r2SCAN+rVV10 with HSE06 band edges gives MoSi2N4 on PtS2 an Ec(MoSi2N4) - Ec(PtS2) of 0.690 eV.
r2SCAN+rVV10 with HSE06 band edges gives monolayer ZrSeS stacked on monolayer BiOI an Ec(ZrSeS) - Ec(BiOI) of -0.107 eV.